Computed values

Within r2SCAN, In7Pd2Ho (I4/mmm) (remark: 4f moments left out) is found to have a total moment μ_tot of 0.00 μB per formula unit.
Sr2CdAl3 (R-3m) was studied in r2SCAN, where its total moment μ_tot equals 0.00 μB per formula unit.
Within r2SCAN, MoBC (Cmcm) is found to have a total moment μ_tot of 0.00 μB per formula unit.
SrZrN2 (R-3m) was studied in r2SCAN, where its total moment μ_tot equals 0.00 μB per formula unit.
Within HISS, Sn2Au5Co (Pm) (remark: another spin order may be lower) is found to have a total moment μ_tot of 1.87 μB per formula unit.
Within r2SCAN+rVV10, Nb6I13F (C2221) is found to have a total moment μ_tot of 0.00 μB per formula unit.
RbSr2US5 (Immm) was studied in r2SCAN+rVV10, where its total moment μ_tot equals 0.00 μB per formula unit.
Within r2SCAN, InAu3Ba3O6 (R-3m) is found to have a total moment μ_tot of 0.00 μB per formula unit.
ZnY4N3 (P63/mmc) was studied in r2SCAN, where its total moment μ_tot equals 0.66 μB per formula unit.
Within r2SCAN, CaZn11Ti24O60 (Imm2) is found to have a total moment μ_tot of 0.00 μB per formula unit.
Ni2TiZrGe4 (P4mm) was studied in r2SCAN, where its total moment μ_tot equals 1.2 μB per formula unit.
BiCrTi (P-62m) was studied in rev-vdW-DF2 (remark: doubtful; another spin order may be lower), where its total moment μ_tot equals 2.38 μB per formula unit.
NbHf2CrN4 (C2/m) was studied in BLYP (remark: another spin order may be lower), where its total moment μ_tot equals 2.05 μB per formula unit.
Within r2SCAN+rVV10, AlFe2 (I4/mmm) is found to have a total moment μ_tot of 4.92 μB per formula unit.
Within HSE06+D3, K2PbO2 (Cm) is found to have a total moment μ_tot of 0.00 μB per formula unit.
Within r2SCAN, WV2MnO8 (Cmmm) (remark: another spin order may be lower) is found to have a total moment μ_tot of 7.00 μB per formula unit.
Within AM05, Ag8Cr (I4/mmm) is found to have a total moment μ_tot of 4.40 μB per formula unit.
Within r2SCAN, Y6Ca13F43 (R3) is found to have a total moment μ_tot of 1.00 μB per formula unit.
V4TiS8 (P63/mmc) was studied in r2SCAN, where its total moment μ_tot equals 0.25 μB per formula unit.
Within r2SCAN+rVV10, NiAs-type magnesium polonide is found to have a total moment μ_tot of 0.00 μB per formula unit.
Sr2BaBr6 (I4/mmm) was studied in r2SCAN+rVV10, where its total moment μ_tot equals 0.00 μB per formula unit.
NiAuFe (I4mm) was studied in MN15-L (remark: another spin order may be lower), where its total moment μ_tot equals 3.86 μB per formula unit.
Co3SiGe2 (P-3m1) was studied in r2SCAN (remark: another spin order may be lower), where its total moment μ_tot equals 2.72 μB per formula unit.
Within PBEsol, LiAlSi (P4/nmm) is found to have a total moment μ_tot of 0.00 μB per formula unit.
SnPd2Y (Fm-3m) was studied in r2SCAN, where its total moment μ_tot equals 0.00 μB per formula unit.
Within r2SCAN, NiFe4 (R-3m) is found to have a total moment μ_tot of 12.11 μB per formula unit.
Within r2SCAN+U, Cr2Cu3O8 (P-1) is found to have a total moment μ_tot of 1.00 μB per formula unit.
NiCs2As2 (Cmcm) was studied in r2SCAN+rVV10 (remark: the magnetic order is undecided), where its total moment μ_tot equals 0.74 μB per formula unit.
Within r2SCAN+U, CeBa2SbO6 (C2/m) is found to have a total moment μ_tot of 1.0 μB per formula unit.
Within LDA, V2O2ClBr (Pmm2) (remark: other calculations of this phase find no net moment) is found to have a total moment μ_tot of 4.00 μB per formula unit.
Within r2SCAN, Bi2Ba6O11 (P1) is found to have a total moment μ_tot of 0.00 μB per formula unit.
Mn2ThGe2 (I4/mmm) was studied in r2SCAN, where its total moment μ_tot equals 0.00 μB per formula unit.